FeCo₅Al₂ [I4/mmm, tetragonal] | PBEsol | cell volume 176.9 Å³ | number of atoms in the cell 16